Computed values

When trigonal BTe (P$\bar{3}$m1, No. 164) is calculated with rev-vdW-DF2, the lowest zone-centre optic mode frequency (negative when imaginary) is 90.92 cm^-1, the isotropic average of the lattice thermal conductivity tensor at 300 K is 41.26 W/(m·K) and the phonon thermal conductivity κ$_{ph}$ in the plane normal to c at 300 K is 60.51 W/(m·K).